Computed values

Calculations on Ti2ZnN in Cmcm with SevenNet-0 (machine-learned potential) yield a unit cell volume (Z = 4) of 204.5 Å³.
With PET-MAD-S 1.6 (machine-learned potential), we obtain for Zn4TeSe3 in P-43m a unit cell volume of 193.0 Å³, a number of formula units Z of 1 and a volume per atom of 24.13 Å³.
Calculations on EuPt4Ag in F-43m with DFT-r2SCAN yield a unit cell volume (24 atoms) of 436.3 Å³.
With SevenNet-0 (machine-learned potential), we obtain for RhNiAg4 in Pmmm a unit cell volume of 96.72 Å³ and a number of formula units Z of 1.
With DFT-r2SCAN, we obtain for Sn2GeSi3N8 in Pm a unit cell volume of 176.5 Å³ and a number of formula units Z of 1.
With DFT-r2SCAN, we obtain for Al6PAs5 in Pm a unit cell volume of 269.3 Å³ and a number of formula units Z of 1.
Calculations on In7Ge3 in P2/m with DFT-r2SCAN yield a unit cell volume of 2066 Å³ and a number of formula units Z of 8.
With DFT-r2SCAN, we obtain for Nb2FeSi2 in C2/m a unit cell volume of 286.0 Å³ and a number of atoms in the cell of 20.
Calculations on HfCu in Cmme with DFT-PBEsol yield a unit cell volume (8 atoms) of 130.6 Å³.
With DFT-HSE06, we obtain for InAlPAs in Pmm2 a unit cell volume (8 atoms) of 193.5 Å³.
Calculations on CuIn2PS2 in I-4m2 with PET-OMat-S (machine-learned potential) yield a unit cell volume of 278.9 Å³, a number of atoms in the cell of 12 and a volume per atom of 23.24 Å³.
With DFT-HSE06, we obtain for Hg2ZnS3 in Cmc21 a unit cell volume (24 atoms) of 569.9 Å³.